Calculated properties

- Ta3W (Cm): r²SCAN bulk modulus 226 GPa
- Cl7GeRb3 (P4/mbm): r2SCAN+rVV10 mean electron effective mass 1.60 electron masses
- La2MgNi3P4 (P-4m2): r²SCAN mean Bader basin volume (La) 20.1 Å³, mean Bader basin volume (Mg) 5.5 Å³, mean Bader basin volume (Ni) 13.0 Å³, mean Bader basin volume (P) 20.2 Å³
- Ga2InSe4 (Cc), temperature: 300: Boltzmann equation in r2SCAN+rVV10 mean lattice thermal conductivity in r2SCAN with dispersion forces at 300 K 0.47 W/(m K), lattice thermal conductivity in its worst direction at 300 K by the Boltzmann equation in r2SCAN 0.35 W/(m K), ratio of the best direction's lattice thermal conductivity to the worst's at 300 K by the Boltzmann equation in r2SCAN 1.55, mean width of the phonons, as a share of their frequency, at 300 K by the Boltzmann equation in r2SCAN 5.21 %, share of the lattice thermal conductivity that is tunnelling between modes at 300 K by the Boltzmann equation in r2SCAN 32.40 %
- Ba3Bi4Pt2 (C2/m): r2SCAN+rVV10 nearest neighbours (Pt–Bi) 2.70 Å, nearest neighbours (Ba–Pt) 3.33 Å, nearest neighbours (Ba–Bi) 3.46 Å
- Ti2V2W3 (R-3m): SevenNet-0 (machine-learned potential) lowest optical phonon at the zone centre (negative if imaginary) 82.50 cm⁻¹
- zirconium disulfide (ZrS2) (I4/m): HSE06 calculated least direct gap 2.00 eV, calculated band gap with spin-orbit coupling 1.97 eV [expt.: ZrS2 (P-3m1): band gap = 1.68 eV (n-type)]
- Ga3La3Zn8 (C2/m): r²SCAN absorption of a small sphere in water (400 to 700 nm) 15 μm²/μm³, absorption of a small sphere in water (700 to 1350 nm) 3.8 μm²/μm³
- BaLaP2Pd2 (P-3m1), at 6 GPa: WC density of states within about 0.2 eV of the Fermi level 0.265 states/eV per atom
- Ag4CaPd (F-43m): GGA-PBEsol lowest optical phonon at the zone centre (negative if imaginary) 36.19 cm⁻¹
- Li4Mn3O16P4V (Pm): r2SCAN+U Curie temperature 28 K, mean field temperature 47 K, Curie Weiss temperature -47 K, magnon bandwidth 8.1 meV, spin wave stiffness 87 meV Å², exchange stiffness 0.23 pJ/m
- UPtGa (P-62m): r²SCAN vibrational free energy (50 K) 20 meV/atom, vibrational free energy (100 K) 13 meV/atom, vibrational free energy (200 K) -13 meV/atom, vibrational free energy (298 K) -52 meV/atom, vibrational free energy (600 K) -215 meV/atom, vibrational free energy (1000 K) -491 meV/atom
- tantalum monohydride (TaH) (Cccm): r²SCAN volume 10.2 Å³ per atom
- AlP(111)A [F-43m]/GaAs(111)B [F-43m], lattice match 3: r2SCAN+rVV10 work of separation 2.41 J/m², shortest distance across 2.42 Å
- Mg4Nb2O9 (P-3c1), O interstitial (O_{i}): r2SCAN with HSE06 band edges zero phonon line (electron capture at charge -1) 2.67 eV, relaxation energy (electron capture at charge -1) 1.22 eV, mean phonon energy (electron capture at charge -1) 67 meV, lower bound on the Huang Rhys factor (electron capture at charge -1) 18.3, classical barrier to nonradiative capture (electron capture at charge -1) 0.43 eV, emission peak if radiative (electron capture at charge -1) 1.45 eV
- BaPdTe (I41md): r2SCAN+rVV10 nearest neighbours (Pd–Te) 2.69 Å, nearest neighbours (Ba–Pd) 3.53 Å
- strontium indium sulfide (SrIn2S4) (Fddd): r2SCAN+rVV10 (remark: without LO-TO splitting) highest zone-center phonon frequency 368 cm⁻¹
- O24Ti7Zr5 (Pc), Nb substituting for Ti (Nb_{Ti}), site 2a at 0.35 0.08 0.75: DD-RSH-CAM (remark: further charges may be stable) transition level above valence band (+1/0) 4.16 eV
- Ba2Be2HfO6 (R-3m): r²SCAN electron mass (in the ab plane) 1.8 m_e, electron mass (along c) 1.0 m_e
- KNbO3/SrSnO3 heterojunction on SrZr0.5Hf0.5O3(001): a dielectric-dependent hybrid + spin-orbit coupling (remark: this method failed a lab check: barrier for electrons) electron barrier from the first layer into the second 0.546 eV
- INiO6Tl (P312): r²SCAN largest spin moment within a sphere 1.62 μB
- Ba4CuO12W2Y (P4/mmm), hole transport: r2SCAN + spin-orbit coupling (remark: The undoped crystal's own electrons and holes change the coefficient by 10 μV/K or more up to 10²⁰ per cm³ at 300 K, up to 10²¹ at 600 K and up to 10²¹ at 900 K, and the second set's often at heavier doping and lower temperature too. Those values, of which some even have their sign reversed, hang on the gap, and on giving electrons and holes the same relaxation time. r2SCAN usually makes a gap too narrow. HSE06 gives these bands a gap of 1.37 eV) Seebeck coefficient at 300 K (doping 1e+18 per cm³) -72 μV/K, Seebeck coefficient at 300 K (doping 1e+19 per cm³) 42 μV/K, Seebeck coefficient at 300 K (doping 1e+20 per cm³) 257 μV/K, Seebeck coefficient at 300 K (doping 1e+21 per cm³) 108 μV/K
- Co2ZnAl (Fm-3m): r²SCAN formation energy -0.20 eV per atom
- K2O6PaTa (P4mm): r²SCAN electron mass (in the ab plane) 27 m_e, electron mass (along c) 18 m_e